DFT results

ScIn3O6 (#146) by HSE → mean atomic volume 12.4 Å³ per atom
MoBr2Cl (#15) by r²SCAN → magnetic moment per atom 0.00 μB/atom
NaCl-type barium sulfide, -0.75% (111) biaxial strain by GGA-PBE → calculated smallest direct gap 2.318 eV [experiment: unstrained BaS (NaCl structure, Fm-3m): smallest direct gap = 3.94 eV (2 K, at X)]
Ba3PbO4 (R3m) by r2SCAN+rVV10 → E_f -2.49 eV/atom
Ni3In (P63/mmc) by r²SCAN → crystal density 9.54 g cm⁻³
h-HfRuP by r²SCAN → crystal density 11.55 g cm⁻³, ΔE vs. competing phases 14 meV atom⁻¹, crystal binding energy relative to isolated atoms 6.49 eV/atom, density of states at the Fermi energy 0.70 per eV per atom
IrOsO4 (Pmmm) by GGA-PBEsol → magnetic moment per atom 0.00 μB/atom
LaRhAs(112) (#109) by GGA-PBE → surface formation energy 0.89 J/m^2
Na2Pb2O3 (I213) by r²SCAN → max(⟨me*⟩, ⟨mh*⟩) 0.39 mₑ
Ba2RhH5 (#31) by r²SCAN → magnetic moment per atom 0.00 μB/atom
alpha-germanium telluride, +1% (0001) biaxial strain by PW91 → reciprocal of the direction-averaged inverse hole effective mass 0.224 mₑ, E(ε) − E(0) 1.480 meV atom⁻¹, average in-plane normal stress (+ tensile, − compressive) 0.865 GPa [experiment: GeTe (R3m): hole mass = 0.3 m_e (2e+20 carriers per cm³, density-of-states)]
GeSb2Se2Te2 (#160), two-dimensional crystal, 1-layer by DFT-LDA → cleavage energy Ecl 0.33 J/m^2
LiNiO2 (lithium nickel oxide) (#14), start: r²SCAN by G0W0@r2SCAN → spin splitting of the conduction band edge (r2SCAN+G0W0) 0.00 eV, quasiparticle spin splitting of the VB edge in r²SCAN-based G_0W_0 0.00 eV
ordered Mg0.5Cd0.5Se (#166) by GGA-PBEsol (remark: doubtful) → reciprocal of the direction-averaged inverse hole effective mass 0.637 mₑ
PaUO4Cl2 (#11) by r2SCAN+rVV10 (remark: the magnetic order is undecided) → largest local moment 0.84 μB, spontaneous magnetization 0.08 T, ferromagnetic stabilization energy relative to the lowest competing magnetic order 0.0 meV per magnetic atom
TiCrCo2B2 (#189) by GGA-PBE → a 8.133 Å, c-axis length 3.044 Å
ordered GaI0.5Cl3.5 (#5) by r2SCAN+D4 → magnetic moment per atom 0.00 μB/atom
BiGeOsO6 (#149) by r²SCAN → magnetic moment per atom 0.00 μB/atom
Hg2AsP2Br (#15) by r2SCAN+rVV10 → mean atomic volume 23.7 Å³ per atom
Ge (germanium) (#96) by HSE (remark: doubtful: the step to a band edge, which was taken from another method's bands, may not hold here) → calculated E_gap 0.75 eV
SnSe, doped with 10^20.35 cm⁻³ Na, grown at 600 °C with anion share 1 by VASP (PBEsol with hybrid band edges) → log10 p (cm^-3) 20.35, acceptor level EA 0.00163 eV, log10 of the compensating charge density in cm⁻³ 17.47, supersaturation of the dopant 0.0409 eV
HfSnTiN3 (#107) by GGA-PBEsol → E_f -0.93 eV/atom
Zr2NSe2 (#166) by r²SCAN → magnetic moment per atom 0.00 μB/atom
Gd5TiCo2 (#140) by GGA-PBE → crystal density 7.93 g cm⁻³, ΔE vs. competing phases 214 meV atom⁻¹, crystal binding energy relative to isolated atoms 4.17 eV/atom, density of states at the Fermi energy 1.38 per eV per atom
Tl3AsTe3 (R3m) by r²SCAN → E_f -0.24 eV/atom
CsCl3 (#62) by r2SCAN+rVV10 → shear modulus G 4.3 GPa, Young's modulus (Y) 11.7 GPa
1T-HfS2 (P-3m1), sheet, 1 layer by PBE+D3(BJ) → cleavage energy Ecl 0.39 J/m^2
Ni2SeBr2 (#164) by r2SCAN+rVV10 → largest local moment 1.34 μB, spontaneous magnetization 0.00 T, ferromagnetic stabilization energy relative to the lowest competing magnetic order -233.1 meV per magnetic atom
GaBPSb (#156), +2% (0001) biaxial strain by PET-OMAD-S (machine-learned potential) → E(ε) − E(0) 9.743 meV atom⁻¹, average in-plane normal stress (+ tensile, − compressive) 4.003 GPa
RuNiGe2 (#123) by GGA-PBEsol → E_f -0.18 eV/atom
TlBi (#221) by r2SCAN+rVV10 → crystal density 11.44 g cm⁻³, ΔE vs. competing phases 126 meV atom⁻¹, crystal binding energy relative to isolated atoms 2.35 eV/atom, density of states at the Fermi energy 0.56 per eV per atom
Cs3Ni2I7 (#139), transition: Néel by r2SCAN+U fit to orders → molecular-field Néel point (fit to ordered spin states) 430 K, Weiss constant from a fit to ordered spin states -583 K, magnon bandwidth from energy mapping 109 meV, magnon velocity vm by energy-mapping analysis 63.2 km/s